| Crystal | Space group | Case | Functional | Adsorption energy of C by RPBE [eV] | Adsorption energy of CH3 by RPBE [eV] | Adsorption energy of C less that of CH3 by RPBE [eV] |
|---|---|---|---|---|---|---|
| Co2Sn3Te3 (cobalt tin telluride) | R-3 | (10-11) surface plane | RPBE | 3.78 | 0.56 | 3.23 |